Calculated properties

GaMnV [I4mm, tetragonal] by PBEsol => lowest Γ-point phonon frequency excluding acoustic modes (imaginary reported as negative) 186.4 1/cm
C10H16CdN2O4S4 [P-1] by r²SCAN+rVV10 => electron effective mass mn* (density of states) 8.2 m0, CB effective density of states at 300 K 5.9e+20 cm^-3, energy offset of the second conduction band from the first 0.49 eV, hole effective mass 3.2 m0, valence band DOS mass 5.1 m0, VB effective density of states at 300 K 2.9e+20 cm^-3
Fe7Cr [Fm-3m, cubic] by r2SCAN => reflectance dip wavelength 600 nm, reflectance at the dip minimum 57 %
tetragonal perovskite PTO, Co incorporated on the Ti sublattice by r²SCAN with HSE06 band edges => number of unpaired electrons in the +1 charge state 2, number of unpaired electrons in the 0 charge state 5, number of unpaired electrons in the -1 charge state 4, number of unpaired electrons in the -2 charge state 3